Task: estimate the r²SCAN result for Zr4MnFeZn2 in Pmma (2 + 2 superlattice).
Answer: density of states within about 0.4 eV of the Fermi level 0.581 states/eV per atom

Task: estimate the HSE06 result for Na3LiGa4C4 in P-6m2.
Answer: volume 14.8 Å³/atom